Computed values

1. CdHgSTe in P3m1, biaxial ε∥ = +1.5%, (11-20) plane: r²SCAN lattice strain perpendicular to the (11-20) planes -1.550 %